First-principles data

Task: estimate the PET-OMat-S (machine-learned potential) result for MgPPt5 in P4/mmm, #123.
Answer: volume of the unit cell (Z = 1) 108.9 Å³

Task: estimate the MACE-MPA-0 (machine-learned potential) result for Ag2GaInTe4 in Ama2, #40.
Answer: unit cell volume (32 atoms) 1080 Å³